First-principles data

vdW-DF3-opt2 predicts that BeHg2O3 [Imm2] has a unit cell volume (12 atoms) of 156.9 Å³ and a volume per atom of 13.07 Å³.
GGA-PBEsol gives NbGeO₄ [Cmmm, #65] a unit cell volume (Z = 2) of 126.6 Å³ and a volume per atom of 10.55 Å³.
GGA-PBE gives Heusler Co2FeGe [Fm-3m] a unit cell volume of 189.3 Å³, a number of atoms in the cell of 16 and a volume per atom of 11.83 Å³.
GGA-PBEsol gives PtNi3Si4 [R3] a unit cell volume (hexagonal axes, 24 atoms) of 288.6 Å³.